Li2Ca3N6 [Pmma, no. 51]; r2SCAN; CIE L* 75; a* 1; yellowness (b*) 18; CIELAB chroma C* 18
ScMgRh5P2 [P4/mmm, no. 123]; r2SCAN; Sc 3d contribution to N(EF) in states per eV per Sc atom 0.25; Rh 4d contribution to N(EF) in states per eV per Rh atom 0.86; P 3p contribution to N(EF) in states per eV per P atom 0.23